Computed values

the study of doping limits (r²SCAN, against HSE06's band edges) run on SrGeSe2 in P21/c, No. 14 finished: p-type doping limit above the valence-band top = -0.03 eV, n-type doping limit below the conduction-band bottom = 0.672 eV
the study of doping limits (r²SCAN, against HSE06's band edges) run on Ho2SiO4Te in Pbcm, No. 57 finished: p-type doping limit above the valence-band top = 0.06 eV, n-type doping limit below the conduction-band bottom = 1.37 eV